Simulation summary

Within MACE-MPA-0 (machine-learned potential), Pb (space group Pm-3n) is found to have a volume of the conventional unit cell of 259.7 Å³, a number of atoms in the cell of 8 and a volume per atom of 32.47 Å³.
Within PET-MAD-S 1.6 (machine-learned potential), Cs4F3Br (space group Pmmm) is found to have a volume of the conventional unit cell (8 atoms) of 266.2 Å³.
manganese rhodium sulfide (Mn2Rh2S5) (space group P3m1) was studied in r2SCAN+rVV10, where its volume of the conventional unit cell equals 628.2 Å³ and its number of formula units Z equals 4.
L12 LaPd3 (space group Pm-3m) was studied in DFT-PBE, where its volume of the conventional unit cell (Z = 1) equals 75.71 Å³.
Within DFT-PBEsol, intermetallic Fe6Co5Mn (space group Pmmm) is found to have a volume of the conventional unit cell (Z = 1) of 131.7 Å³ and a volume per atom of 10.97 Å³.
intermetallic Pt2Pd (space group I4/mmm) was studied in DFT-PBEsol, where its volume of the conventional unit cell (Z = 2) equals 89.04 Å³.
Within PET-OMAD-S (machine-learned potential), tin germanide (SnGe) (space group P6_3/mmc) is found to have a volume of the conventional unit cell of 94.33 Å³, a number of atoms in the cell of 4 and a volume per atom of 23.58 Å³.
nickel zinc antimonide (Ni6ZnSb) (space group Fm-3m) was studied in DFT (r2SCAN), where its volume of the conventional unit cell (Z = 4) equals 377.6 Å³ and its volume per atom equals 11.80 Å³.
Sr6P2NCl3 (space group C2/m) was studied in r2SCAN+rVV10, where its volume of the conventional unit cell equals 656.4 Å³ and its number of atoms in the cell equals 24.
SnPbGe2P2As2 (space group Cm) was studied in DFT-PBE, where its volume of the conventional unit cell (Z = 4) equals 734.6 Å³.
CsAlVF6 (space group F-43m) was studied in DFT (r2SCAN), where its volume of the conventional unit cell equals 519.5 Å³, its number of atoms in the cell equals 36 and its volume per atom equals 14.43 Å³.
intermetallic CaIr2In2 (space group Fmmm) was studied in PET-OMAD-S (machine-learned potential), where its volume of the conventional unit cell (20 atoms) equals 425.1 Å³ and its volume per atom equals 21.26 Å³.
In4Sb3N (space group P-43m) was studied in AM05, where its volume of the conventional unit cell equals 236.0 Å³, its number of formula units Z equals 1 and its volume per atom equals 29.50 Å³.
Within DFT (LDA), intermetallic Ni3InBi (space group P-6m2) is found to have a volume of the conventional unit cell of 78.35 Å³ and a number of atoms in the cell of 5.
Within SevenNet-l3i5+D3(BJ) (machine-learned potential), In2Ga2S3Se (space group R3m) is found to have a volume of the conventional unit cell (hexagonal axes, 24 atoms) of 597.3 Å³.
cubic boron arsenide was studied in DFT (r2SCAN), where its volume of the conventional unit cell (8 atoms) equals 109.7 Å³.